Within hybrid DFT (HSE06), tetragonal Ag1 Eu1 F1 Te1 [P4/nmm] is found to have a unit cell volume (Z = 2) of 182.1 Å³.

tetragonal Co3 Ru3 Ta1 Ti1 [P4mm] was studied in DFT-PBEsol, where its unit cell volume equals 101.7 Å³, its number of formula units Z equals 1 and its volume per atom equals 12.71 Å³.

Within MACE-MPA-0 (machine-learned potential), monoclinic Ge1 O6 Si1 W1 [P2] is found to have a unit cell volume (Z = 1) of 157.3 Å³.

cubic titanium ditelluride [Fd3̄m] was studied in DFT (r2SCAN), where its unit cell volume equals 1368 Å³ and its number of formula units Z equals 16.

Within DFT (r2SCAN), orthorhombic WSnO₄ is found to have a unit cell volume of 331.1 Å³, a number of atoms in the cell of 24 and a volume per atom of 13.80 Å³.

Within hybrid DFT (HSE06), hexagonal N1 P1 V2 [P6₃/mmc] is found to have a unit cell volume (Z = 2) of 85.44 Å³.

Within DFT-PBEsol, orthorhombic Al1 N1 S2 Zn2 [Cmc2₁] is found to have a unit cell volume (24 atoms) of 382.9 Å³.

Within PBE0, ScGaN2 [Amm2] is found to have a unit cell volume (24 atoms) of 250.1 Å³.

Within DFT (r2SCAN), Sr3Ag11 [Immm] is found to have a unit cell volume (28 atoms) of 635.3 Å³.

trigonal As2 B5 In1 P4 [P3m1] was studied in PET-OMat-S (machine-learned potential), where its unit cell volume (12 atoms) equals 176.1 Å³ and its volume per atom equals 14.67 Å³.

Within r2SCAN+U, M'-type lutetium tantalate is found to have a unit cell volume (Z = 2) of 142.7 Å³.

Within DFT-PBEsol, β-Ti₃Au [Pm3̄n] is found to have a unit cell volume of 128.5 Å³, a number of formula units Z of 2 and a volume per atom of 16.06 Å³.

rhombohedral Ga2 La1 Zn1 [R3̄m] was studied in HSE03, where its unit cell volume (hexagonal axes, Z = 3) equals 264.3 Å³ and its volume per atom equals 22.02 Å³.

tetragonal Cl4 Fe1 Mn1 [P4̄2₁m] was studied in r2SCAN+U, where its unit cell volume (12 atoms) equals 266.0 Å³.

monoclinic Ca3 La1 Pt2 Si2 [Pm] was studied in PET-OMAD-S (machine-learned potential), where its unit cell volume (8 atoms) equals 192.1 Å³.

Within DFT (r2SCAN), Ta2TiC3 [Immm] is found to have a unit cell volume (12 atoms) of 130.1 Å³ and a volume per atom of 10.84 Å³.

Within DFT (r2SCAN), orthorhombic Mo8 Ta1 W3 [Cmmm] is found to have a unit cell volume (24 atoms) of 381.1 Å³ and a volume per atom of 15.88 Å³.

Within DFT (r2SCAN), tetragonal Ga2 Mg1 Zr2 [P4/mbm] is found to have a unit cell volume of 193.0 Å³ and a number of atoms in the cell of 10.

tetragonal Ge2 Hf1 Nb2 Zr1 [I4mm] was studied in DFT (LDA), where its unit cell volume (12 atoms) equals 210.2 Å³.

B2 AuTi [Pm-3m] was studied in PET-OMat-S (machine-learned potential), where its unit cell volume equals 34.95 Å³ and its number of formula units Z equals 1.

Within DFT (r2SCAN), hexagonal C₁₄H₃F₄ [P6̄] is found to have a unit cell volume (Z = 1) of 209.4 Å³.

rhombohedral Fe1 Ni1 [R3̄m] was studied in DFT-PBEsol, where its unit cell volume (hexagonal axes, Z = 3) equals 65.06 Å³ and its volume per atom equals 10.84 Å³.

Li2O [Fm-3m] was studied in DFT (r2SCAN), where its unit cell volume equals 96.36 Å³ and its number of formula units Z equals 4.

tetragonal Ba1 Co4 Hf1 Si4 [P4/mmm] was studied in DFT (r2SCAN), where its unit cell volume equals 157.1 Å³ and its number of atoms in the cell equals 10.